formula & symmetry & functional & unit cell volume [Å³] & number of atoms in the cell \\
\hline
orthorhombic Ca₃NiSi₂ & Pnma, no. 62 & r2SCAN & 569.8 & 24 \\